First-principles data

When La3N11Si6 in P4bm, no. 100 is calculated with PBEsol, quasi-harmonic to first order, the PBEsol thermal expansion coefficient of lattice parameter c at T = 300 K is 1.8 10⁻⁶/K.